r²SCAN gives amorphous SiO2/largely crystalline HfO2 with an oxide layer of 75% Al and 25% Lu (remark: a learned potential made the glass) a threshold shift of -0.041 V, an added thickness of 2.080 Å and an energy per cation from its crystalline oxide of 0.330 eV.